First-principles data

trigonal Ca$_{2}$MgS$_{3}$ (P$\bar{3}$m1) | WC | formation energy -1.97 eV per atom
Hf2InC (R3m) | RPA@r²SCAN | formation energy -0.73 eV per atom
tetragonal CrNiPdPt (I$\bar{4}$m2) | r²SCAN | formation energy -0.19 eV per atom
orthorhombic Rb$_{2}$VO(P$_{2}$O$_{7}$) (P2$_{1}$2$_{1}$2$_{1}$) | r²SCAN+U | formation energy -2.56 eV per atom
hexagonal NaAlBiH (P6$_{3}$mc) | r²SCAN+D3(BJ) | formation energy -0.25 eV per atom
tetragonal NiCuS$_{2}$ (P$\bar{4}$m2) | rev-vdW-DF2 | formation energy -0.23 eV per atom
BeZn2S3 (Imm2) | r²SCAN+D3(BJ)-ATM | formation energy -1.10 eV per atom
monoclinic Cs$_{2}$Cd$_{2}$SPo$_{2}$ (C2/m) | HSE06 | formation energy -0.87 eV per atom
rhombohedral PtO$_{2}$ (R$\bar{3}$m) | r²SCAN+rVV10 | formation energy -0.60 eV per atom [observed: PtO2 (phase not stated): formation enthalpy -134 kJ/mol (298 K)]
orthorhombic Ce$_{2}$AcNpO$_{8}$ (Pmmm) | r²SCAN | formation energy -3.60 eV per atom
NiPdB (P4/mbm), 1 + 1 superlattice | MACE-MPA-0 (machine-learned potential) | formation energy -0.15 eV per atom
rhombohedral Rb$_{10}$Au$_{4}$Se (R$\bar{3}$m) | r²SCAN | formation energy -0.39 eV per atom
KEuSiS4 (P21/m) | r²SCAN | formation energy -1.47 eV per atom
spinel CdIn$_{2}$O$_{4}$ (Fd$\bar{3}$m) | revPBE+D3 | formation energy -1.43 eV per atom
cubic Nb$_{6}$GaGe (Pm$\bar{3}$) | PET-MAD-S 1.6 (machine-learned potential) | formation energy -0.30 eV per atom
cubic PdH (Fm$\bar{3}$m) | rev-vdW-DF2 | formation energy -0.05 eV per atom
tetragonal TaNbMoAl (P4mm) | MACE-MPA-0 (machine-learned potential) | formation energy -0.17 eV per atom
tetragonal Ra$_{3}$OsO$_{6}$ (I4/m) | r²SCAN | formation energy -2.24 eV per atom
LiFeHfZrO6 (R3) | r²SCAN+rVV10 | formation energy -2.94 eV per atom
hexagonal Lu$_{5}$Pt$_{3}$ (P6$_{3}$/mcm) | r²SCAN | formation energy -1.11 eV per atom
half-Heusler LiCdP | LAK | formation energy -0.57 eV per atom
trigonal Hg$_{9}$Sc$_{2}$Ge$_{4}$F$_{24}$ (P$\bar{3}$) | r²SCAN+D4 | formation energy -2.37 eV per atom
ZrRuFeSi (F-43m) | PBEsol | formation energy -0.62 eV per atom
triclinic Tl$_{4}$H$_{4}$Te$_{2}$O$_{10}$·10H$_{2}$O (P$\bar{1}$) | r²SCAN+rVV10 | formation energy -1.06 eV per atom
rhombohedral RbLaS₂ (R3̄m) | r²SCAN+rVV10 | formation energy -2.19 eV per atom
monoclinic Rb$_{3}$ErY$_{2}$Se$_{6}$ (C2/m) | r²SCAN+rVV10 | formation energy -2.04 eV per atom
trigonal Ac$_{2}$TeSe$_{2}$ (P$\bar{3}$m1) | r²SCAN+rVV10 | formation energy -2.21 eV per atom
tetragonal CsSr$_{3}$Ni$_{8}$Ge$_{2}$As$_{6}$ (P4/mmm) | r²SCAN | formation energy -0.60 eV per atom
WZrTa2Ge2 (I4mm) | r²SCAN-L | formation energy -0.19 eV per atom
cubic Mg$_{4}$Be$_{6}$O(PO$_{4}$)$_{6}$ (P23) | r²SCAN | formation energy -2.73 eV per atom
Mg2IrBi (P4/mmm) | r²SCAN | formation energy -0.24 eV per atom
Mn(HSO4)2 (P21/c) | r²SCAN+U | formation energy -1.55 eV per atom [observed: formation enthalpy -458 kcal/mol (298 K, solution calorimetry)]